When Mg replacing In in In4Sn3O12 (P1) (1a (0.53, 0.29, 0.18)) is calculated with r2SCAN with HSE06 band edges, the no. of unpaired electrons for defect charge +2 is 1, the no. of unpaired electrons for defect charge +1 is 0.00, the no. of unpaired electrons for defect charge 0 is 1 and the no. of unpaired electrons for defect charge -1 is 0.00.